{"formula": "As2In5N3", "sg": "I-4m2, no. 119", "xc": "PBE", "unit-cell volume (Z = 2) [Å³]": 415.1}
{"formula": "Ge2ScZn4", "sg": "Pnma, no. 62", "xc": "r2SCAN", "unit-cell volume [Å³]": 478.2, "number of atoms in the cell": 28}